{"formula": "wurtz-stannite CdLi₂GeS₄", "xc": "r2SCAN meta-GGA", "theoretical non-polar reference's band gap [eV]": 1.19}
{"formula": "Ba2CdAs2", "sg": "Cmc21", "xc": "r2SCAN+rVV10", "theoretical non-polar reference's band gap [eV]": 0.37}
{"formula": "orthorhombic ZnSiN₂", "sg": "No. 33", "xc": "r2SCAN meta-GGA", "theoretical non-polar reference's band gap [eV]": 2.66}
{"formula": "triclinic Mn₄MgO₄F₆", "sg": "No. 1", "xc": "r2SCAN+U", "theoretical non-polar reference's band gap [eV]": 2.03}
{"formula": "trigonal Rb₂W₃O₁₂Te", "sg": "No. 159", "xc": "r2SCAN meta-GGA", "theoretical non-polar reference's band gap [eV]": 1.71}
{"formula": "orthorhombic SnSr₃Se₄", "sg": "No. 25", "xc": "r2SCAN+rVV10", "theoretical non-polar reference's band gap [eV]": 0.77}